Simulation summary

| crystal | space group | case | method | energy relative to the unstrained structure [meV/atom] | applied uniaxial stress (σ > 0 for tension) [GPa] |
|---|---|---|---|---|---|
| ZrTe | P-6m2 | +2.4% uniaxial strain along [0001], other dimensions held | DFT (PBEsol) | 8.154 | 4.630 |